Formula; Space group; Functional; Result
AsS₂; R3̄m, No. 166; optB86b-vdW; volume of the unit cell (hexagonal axes, Z = 6) 364.7 Å³
Al₃₁Bi₂Sb₁₅As₁₆; P1, No. 1; HSEsol; unit-cell volume (64 atoms) 1652 Å³